Computed values

In3PAsSb (space group Imm2) by r2SCAN → minimum optical phonon frequency ω_min at the Γ point (imaginary modes negative) 44.15 1/cm, mean phonon thermal conductivity κph at a temperature of 300 K 12.91 W/m·K, orientation-averaged phonon thermal conductivity at room temperature for isotopically pure material 12.96 W/m·K
GdAu2Si2 (space group I4/mmm) by r2SCAN → 3p orbital population per Si atom (occupied states) 3.1, barycentre of the filled part of the Si 3p band referenced to the Fermi energy -4.30 eV
Ba2F2Se2Zn (space group P-4m2) by r2SCAN → n-type DOS effective mass 0.36 m₀, conduction-band effective DOS at room temperature 5.4e+18 cm^-3, energy separation to the next conduction band 0.68 eV, hole effective mass mh* 1.5 m₀, hole density-of-states effective mass 4.6 m₀, NV (300 K) 2.5e+20 cm^-3
AsCl2F (space group Cm) by rev-vdW-DF2 → average electron effective mass 0.95 m₀
Zn2BeO3 (space group Imm2), O vacancy, site 2b at 0 0.5 0.3 by r2SCAN with HSE06 band edges (remark: further charges may be stable) → emission FWHM at room temperature for hole capture in charge state +1 0.67 eV
OPPuZn (space group R-3m) by r2SCAN → ⟨V_Bader⟩(Pu) 19.1 Å3, ⟨V_Bader⟩(Zn) 13.3 Å3, ⟨V_Bader⟩(P) 23.5 Å3, ⟨V_Bader⟩(O) 13.2 Å3
La2O (space group P4/mmm) by r2SCAN → CIE 1976 lightness 87, color coordinate a* -1, CIELAB b* (+ yellow, − blue) 5, chroma C* 5
Al3Ir4Ti (space group I4/mmm) by r2SCAN → 3d orbital population per Ti atom (occupied states) 2.8, barycentre of the filled part of the Ti 3d band referenced to the Fermi energy -3.47 eV, 5d orbital population per Ir atom (occupied states) 8.1, barycentre of the filled part of the Ir 5d band referenced to the Fermi energy -3.69 eV, 3p orbital population per Al atom (occupied states) 2.2, barycentre of the filled part of the Al 3p band referenced to the Fermi energy -5.03 eV
MoS2Se6W3 (space group P3m1) by r2SCAN+rVV10 and r2SCAN → Fröhlich polaron coupling constant for holes 0.020, Eb (hole polaron) 0.68 meV, polaron-renormalized hole effective mass 0.86 m₀
LiInUCl6 (space group P-31c) by r2SCAN+U → Vzz(Li) -0.014 ×10²¹ V/m², (Vxx − Vyy)/Vzz at the Li site 0.00, Li quadrupolar coupling constant CQ (absolute value) 0.013 MHz, highest nuclear quadrupole resonance frequency of lithium 0.007 MHz, Vzz(In) -1.30 ×10²¹ V/m², (Vxx − Vyy)/Vzz at the In site 0.00
Ni5Pt (space group C2/m), (010) surface, ending in 2 Ni over NiPt by r2SCAN → outward shift δz of outer Ni atoms with respect to mid-slab -0.15 Å
film of Ar (110) (Fm-3m) on LuNbO4 (010) (C2/c) by r2SCAN+rVV10 → interface separation energy 0.161 J/m^2, minimum atom–atom distance between film and substrate 3.30 Å, dipole potential step across the interface -0.206 eV